Computed values

At the DFT (r2SCAN) level, SrAgZnGa2 (I-4m2) shows a D(EF) of 0.44 per eV per atom.

According to r2SCAN+rVV10, HfTi2S6 (P-31m) (at T = 300 K) has a median free path ℓ of the phonons that carry heat of 92 nm, a v_median of heat-carrying phonons of 3.0 km/s and a median heat-carrier lifetime of 30 ps.